Computed values

Within HSE06, CrAu2Pd (space group P4/mmm) is found to have a unit cell volume of 65.48 Å³, a number of atoms in the cell of 4 and a volume per atom of 16.37 Å³.
Within r2SCAN, RbBe2(BO3)F2 (space group R-3c) is found to have a unit cell volume (hexagonal axes) of 674.5 Å³, a number of atoms in the cell of 54 and a volume per atom of 12.49 Å³.
Within PBEsol, PtAl3 (space group P4/mmm) is found to have a unit cell volume (4 atoms) of 61.54 Å³.
Ca4Cl5F3 (space group Pm) was studied in PBEsol, where its cell volume (12 atoms) equals 230.4 Å³ and its volume per atom equals 19.20 Å³.
HfNbVTiO8 (space group Pmmm) was studied in PET-OMat-S (machine-learned potential), where its volume of the conventional unit cell (12 atoms) equals 140.2 Å³.
Within HSE06, GaAl2B2N5 (space group Cm) is found to have a volume of the unit cell (20 atoms) of 171.7 Å³ and a volume per atom of 8.583 Å³.
Within r2SCAN, O3-NaCrO2 (space group R-3m) (remark: not the ground state) is found to have a volume of the conventional unit cell (hexagonal axes, Z = 3) of 122.3 Å³.
Y3RuZn2 (space group P4/mmm) was studied in SevenNet-0 (machine-learned potential), where its volume of the conventional unit cell (Z = 1) equals 131.9 Å³.